First-principles data

Task: estimate the LDA result for InScPI (P4mm).
Answer: cell volume V (Z = 1) 114.3 Å³

Q: What does PBE give for GeHf2O6 (C2)?
A: The cell volume V is 382.4 Å³ and the number of formula units Z is 2.

Q: What does PBEsol give for TiInO3 (R3c)?
A: The cell volume V (hexagonal axes) is 341.5 Å³ and the number of atoms in the cell is 30.

Q: What does r2SCAN+SOC give for ScTaZn4 (P63mc)?
A: The cell volume V (12 atoms) is 185.7 Å³.

Task: estimate the optB88-vdW result for LiICl2 (P63/mmc).
Answer: cell volume V (Z = 2) 218.7 Å³

Q: What does MACE-MPA-0 (machine-learned potential) give for Mg5ZnSe6 (P4/mmm)?
A: The cell volume V is 247.0 Å³, the number of atoms in the cell is 12 and the volume per atom is 20.59 Å³.

Task: estimate the CHGNet 0.3.0+D3(BJ) (machine-learned potential) result for NaLi3Ta2Nb2O12 (Cm).
Answer: cell volume V 593.4 Å³ and number of formula units Z 2

Task: estimate the r2SCAN+rVV10 result for K3UV2Se6 (C2/m).
Answer: cell volume V (Z = 2) 607.4 Å³

Q: What does r2SCAN give for WMo2 (P-3m1)?
A: The cell volume V (Z = 1) is 47.21 Å³.

Task: estimate the PET-MAD-S 1.6+D3(BJ) (machine-learned potential) result for SrSiV2O8 (P-3m1).
Answer: cell volume V 158.3 Å³, number of atoms in the cell 12 and volume per atom 13.19 Å³

Q: What does PBE give for CaNi2Ga3 (Cmcm)?
A: The cell volume V (24 atoms) is 398.2 Å³.

Q: What does PBEsol give for BaW2S6 (C2/m)?
A: The cell volume V is 437.3 Å³ and the number of atoms in the cell is 18.

Q: What does PBE give for Pt5Pd2NiSi8 (Pm)?
A: The cell volume V is 238.8 Å³, the number of formula units Z is 1 and the volume per atom is 14.92 Å³.

Q: What does SevenNet-0 (machine-learned potential) give for NbAs (I41md)?
A: The cell volume V is 143.9 Å³, the number of formula units Z is 4 and the volume per atom is 17.99 Å³.

Q: What does HSE06 give for MnNiSb2 (P-3m1) (remark: not the ground state)?
A: The cell volume V (4 atoms) is 81.36 Å³.

Q: What does PBEsol give for C2SiN4 (Pm)?
A: The cell volume V (14 atoms) is 104.2 Å³.